Mg3HfTiMnN6 [C2] / SevenNet-l3i5 (machine-learned potential) / conventional cell volume (Z = 2): 244.0 Å³
laurionite-type PbOHI / DFT (r2SCAN) / cell volume V: 353.8 Å³ / number of atoms in the cell: 16 / volume per atom: 22.11 Å³
GaAlInBP$_4$ [Pm] / SevenNet-l3i5 (machine-learned potential) / unit-cell volume (8 atoms): 155.4 Å³
Ca2PtGaO6 [R-3] / r2SCAN+D3(BJ)-ATM / cell volume (hexagonal axes, Z = 3): 336.1 Å³
Ta2NbN3 [P-62m] / DFT (PBEsol) / volume of the conventional unit cell: 63.81 Å³ / number of atoms in the cell: 6
Ni₂LaSrS₆ [#225] / PET-OMat-S (machine-learned potential) / volume of the unit cell: 760.1 Å³ / number of atoms in the cell: 40
ordered HgS$_{0.25}$Te$_{0.75}$ [P3m1] / DFT (r2SCAN) / volume of the conventional unit cell: 264.9 Å³ / number of atoms in the cell: 8
In2GaBP4 [Pmm2] / DFT (r2SCAN) / volume of the conventional unit cell: 162.7 Å³ / number of formula units Z: 1
ZnHo$_2$S$_4$ [Pnma] / DFT (r2SCAN) / volume of the conventional unit cell (28 atoms): 661.1 Å³
SnZrS$_4$ [P2/m] / PET-OMat-S+D3(BJ) (machine-learned potential) / unit cell volume (Z = 1): 133.8 Å³
Ti5Mn3N [P4/mmm] / DFT (r2SCAN) / volume of the conventional unit cell: 118.6 Å³ / number of atoms in the cell: 9 / volume per atom: 13.18 Å³
Mg3Si(BO3)2(CO3)2 [C2] / r2SCAN+rVV10 / volume of the conventional unit cell: 358.8 Å³ / number of formula units Z: 2 / volume per atom: 8.970 Å³
Ca2Ni3Ge [R-3m] / DFT (r2SCAN) / cell volume (hexagonal axes, Z = 3): 286.6 Å³ / volume per atom: 15.92 Å³
Pt4Zn [I4/m] / MACE-MPA-0 (machine-learned potential) / unit cell volume: 152.6 Å³ / number of atoms in the cell: 10 / volume per atom: 15.26 Å³
Rb2MgCl2Br2 [I4/mmm] / r2SCAN+rVV10 / unit cell volume (Z = 2): 418.3 Å³
Cd₈RhU₂ [#123] / DFT (PBEsol) / cell volume V: 240.9 Å³ / number of atoms in the cell: 11
Zr2Nb [P4/nmm] / PET-OMat-S (machine-learned potential) / volume of the unit cell (6 atoms): 130.0 Å³
strontiofluorite (SrF$_2$) / BLYP / cell volume: 209.4 Å³ / number of formula units Z: 4 / volume per atom: 17.45 Å³
Zr$_2$MgN$_3$Br [P4/mmm] / DFT (r2SCAN) / unit-cell volume: 100.7 Å³ / number of formula units Z: 1
AgNaSe [P4/nmm] / DFT (r2SCAN) / conventional cell volume: 140.9 Å³ / number of formula units Z: 2
MnSr$_2$O$_3$ [Immm] / rigid-ion Morse (force field) (remark: doubtful: it relaxed to a cell whose proportions differ from the given one's by over 8%) / conventional cell volume: 187.4 Å³ / number of formula units Z: 2
RbCrSe2 [C2/c] / hybrid DFT (HSE06) (remark: doubtful: it relaxed to a cell whose proportions differ from the given one's by over 8%) / unit-cell volume: 537.1 Å³ / number of atoms in the cell: 16
bixbyite Lu$_2$O$_3$ / rVV10 / unit cell volume (Z = 16): 1155 Å³
Hg$_4$MgS$_5$ [I$\bar{4}$m2] / r2SCAN+rVV10 / volume of the conventional unit cell: 498.6 Å³ / number of formula units Z: 2
In$_2$Au [I4/mmm] / DFT (PBE) / cell volume V: 142.9 Å³ / number of formula units Z: 2 / volume per atom: 23.81 Å³
GaTiFe$_2$ [P4/mmm] / DFT (r2SCAN) / unit cell volume: 52.12 Å³ / number of formula units Z: 1
N$_3$S$_3$F$_3$ [R$\bar{3}$] / r2SCAN+D4 / cell volume V (hexagonal axes): 821.9 Å³ / number of atoms in the cell: 54 / volume per atom: 15.22 Å³
MgCdSSe [P3m1] / DFT (PBE) / unit cell volume: 210.6 Å³ / number of formula units Z: 2 / volume per atom: 26.32 Å³
HfCuTlTe$_3$ [P2$_1$/m] / r2SCAN+rVV10 / cell volume V: 346.8 Å³ / number of formula units Z: 2
monoclinic BiBaO$_3$ [C2/m] / DFT (r2SCAN) / unit-cell volume: 332.3 Å³ / number of atoms in the cell: 20
Ga$_2$Tl$_2$Te$_3$Se [Fmm2] / SevenNet-l3i5 (machine-learned potential) / volume of the unit cell: 1006 Å³ / number of formula units Z: 4
BaNbBiO6 [P312] / PBEsol+U / unit-cell volume: 147.7 Å³ / number of formula units Z: 1 / volume per atom: 16.41 Å³